First-principles data

| Crystal | Symmetry | System | Theory | Remark | Result |
|---|---|---|---|---|---|
| rhombohedral K3Tl3CoO8 | #166 | - | r2SCAN | - | ΔE_f -1.12 eV/atom |
| triclinic ZnInGaTeS3 | #1 | - | r2SCAN+rVV10 | - | energy separation between the two highest valence bands 0.18 eV |
| PdBr2 | C2/c | electrons | r2SCAN with spin–orbit coupling | The undoped crystal's own electrons and holes change the coefficient by 10 μV/K or more up to 10¹⁹ per cm³ at 900 K, and the second set's often at heavier doping and lower temperature too. Those values hang on the gap, and on giving electrons and holes the same relaxation time. r2SCAN usually makes a gap too narrow. HSE06 gives these bands a gap of 1.84 eV | maximum power factor divided by relaxation time at 300 K 11 ×10¹⁰ W/(m K² s); maximum power factor divided by relaxation time at 600 K 33 ×10¹⁰ W/(m K² s); maximum power factor divided by relaxation time at 900 K 52 ×10¹⁰ W/(m K² s) |
| L12 Fe3Ga | Pm-3m | - | HSE03 | without LO-TO splitting | highest phonon wavenumber at q = 0 (without LO–TO splitting) 285 cm⁻¹ |
| rhombohedral CdAl4Sb4S | #160 | at T = 300 K | r2SCAN+rVV10 | - | lattice thermal conductivity κ_L of an individual 100 nm crystallite along the a axis 7.9 W/(m·K); lattice thermal conductivity κ_L of an individual 100 nm crystallite along the b axis 7.9 W/(m·K); intragrain lattice thermal conductivity along c for a grain size of 100 nm 2.4 W/(m·K) |
| orthorhombic LiRhF4 | #65 | -1.2% [010] uniaxial strain | HSE06 | - | frequency of the lowest Γ-point optical mode (negative values denote imaginary frequencies) 71.01 cm⁻¹ |
| rhombohedral PaOSBr | #160 | - | r2SCAN+rVV10 | - | energy above the hull (EAH) 4 meV/atom; energy of cohesion 6.06 eV/atom; density 6.83 g/cm^3; formation energy with SOC -2.505 eV/atom |
| trigonal Y2ZrRh3 (10-10) | #164 | film 16.3 angstroms in thickness | r2SCAN+SOC | - | DOS within ~0.2 eV of E_F 0.498 states/eV per atom |
| cubic HfTiNiRh | #216 | - | r2SCAN | - | single-crystal elastic constant C11 187 GPa; single-crystal elastic constant C12 165 GPa; single-crystal elastic constant C44 28.5 GPa |
| amorphous Pb–O–Bi–Al–Si (7.2 at.% Pb, 62.3 at.% O, 3.7 at.% Bi, 8.3 at.% Al and 18.6 at.% Si) | - | - | r2SCAN+rVV10 | a learned potential made the glass | optical relative permittivity ε_opt 3.00; zero-frequency dielectric constant 10.4 |
| trigonal CoAl11 | #164 | Ni substituting for Co, 1-in-4 replacement | HSE06 | doubtful | total spin moment m_s of the cell 2.259 Bohr magnetons; highest spin magnetic moment among all atomic sites 1.166 Bohr magnetons |
| Ta2GaC MAX phase | - | - | r2SCAN | - | avg. Bader charge (Ta) 1.34 e; avg. Bader charge (Ga) -0.67 e; avg. Bader charge (C) -2.01 e |